At the r2SCAN level, LiAg$_2$O$_3$ (Pmmn, orthorhombic) shows a magnetic moment per formula unit of 0.00 μB.
According to PW91, ScBiFe$_2$O$_6$ (R3, rhombohedral) (remark: other calculations of this phase find no net moment) has a magnetic moment per formula unit of 6.0 μB.
According to r2SCAN+rVV10, CuRhTe (Pnma, orthorhombic) has a magnetic moment per formula unit of 0.00 μB.
At the r2SCAN+D3(BJ) level, Nb$_2$VS$_4$Te$_2$ (P3m1, trigonal) (remark: another spin order may be lower) shows a magnetic moment per formula unit of 1.13 μB.
At the r2SCAN level, SrCa$_2$TeO$_6$ (P$\bar{1}$, triclinic) shows a magnetic moment per formula unit of 0.00 μB.
According to MS-B86bl, Ta$_2$Co$_3$Ir (R$\bar{3}$m, rhombohedral) (remark: another spin order may be lower) has a magnetic moment per formula unit of 3.27 μB.
At the PBE level, BaCaVO$_4$ (I4mm, tetragonal) (remark: another spin order may be lower) shows a magnetic moment per formula unit of 0.82 μB.
According to LDA, CrNbS$_4$ (Cmmm, orthorhombic) (remark: another spin order may be lower) has a magnetic moment per formula unit of 2.25 μB.
According to r2SCAN, Cu$_3$Co$_4$Ni$_5$ (Pmm2, orthorhombic) (remark: another spin order may be lower) has a magnetic moment per formula unit of 10.77 μB.
According to r2SCAN+SOC, Ni$_3$Ag (Pm$\bar{3}$m, cubic) (remark: another spin order may be lower) has a magnetic moment per formula unit of 1.72 μB.
At the r2SCAN level, Li$_8$Ca$_3$MgF$_{16}$ (I4/mmm, tetragonal) shows a magnetic moment per formula unit of 0.00 μB.
At the r2SCAN level, MoO2Cl2 (C2/m) shows a magnetic moment per formula unit of 0.00 μB.
According to r2SCAN, O4 Re1 Ti1 (Cmmm, No. 65) has a magnetic moment per formula unit of 0.00 μB.
At the r2SCAN level, full-Heusler YPd$_2$Bi shows a magnetic moment per formula unit of 0.00 μB.
At the r2SCAN+rVV10 level, K$_2$MoBr$_4$F$_2$ (I4/mmm, tetragonal) shows a magnetic moment per formula unit of 0.00 μB.
At the r2SCANh level, CdAuS2 (P-1) shows a magnetic moment per formula unit of 0.00 μB.
At the r2SCAN level, Na2Nb2Si3O12 (P213) shows a magnetic moment per formula unit of 0.00 μB.
At the r2SCAN level, NbIr (Pnma, orthorhombic) shows a magnetic moment per formula unit of 0.00 μB.
According to r2SCAN+rVV10, TlMnCl3 (Pnma) (remark: other calculations of this phase find no net moment) has a magnetic moment per formula unit of 5.0 μB.
At the r2SCAN level, CrMoPt$_2$Ni$_{12}$ (Cmmm, orthorhombic) (remark: another spin order may be lower) shows a magnetic moment per formula unit of 6.54 μB.
According to PBE, Mn$_3$FeAs$_4$ (Pm, monoclinic) (remark: another spin order may be lower) has a magnetic moment per formula unit of 5.53 μB.
According to r2SCAN+U, GdRhWO$_6$ (P$\bar{3}$1c, trigonal) (remark: the magnetic order is undecided) has a magnetic moment per formula unit of 7.00 μB.
According to HSEsol, RbCdP (P$\bar{6}$m2, hexagonal) has a magnetic moment per formula unit of 0.00 μB.
According to r2SCAN, Mg$_2$RuSn (P6$_3$/mmc, hexagonal) has a magnetic moment per formula unit of 0.00 μB.